Calculated properties

SrGa$_{2}$Al$_{3}$ intermetallic (C2/m, No. 12)
functional: r2SCAN meta-GGA
formation energy: -0.28 eV per atom

BaPb$_{2}$C$_{2}$O$_{6}$F$_{2}$ (R$\bar{3}$m, No. 166), 2D form, layer count 1
functional: rVV10
formation energy: -2.06 eV per atom

Ca$_{2}$Zn$_{2}$GeSn (P$\bar{6}$m2, No. 187)
functional: SCAN+rVV10
formation energy: -0.57 eV per atom

TiTeSe (P2/m)
functional: r2SCAN+rVV10
formation energy: -1.06 eV per atom

TlSbSe2 (R-3m)
functional: r2SCAN+rVV10
formation energy: -0.38 eV per atom

Cr2Zn2Al7 (C2/m)
functional: r2SCAN meta-GGA
formation energy: -0.08 eV per atom

RbMgFe2Br8 (P1)
functional: r2SCAN+U+rVV10
formation energy: -1.15 eV per atom

LaNi12B6 (Cmc21)
functional: HSE06 hybrid DFT
formation energy: -0.34 eV per atom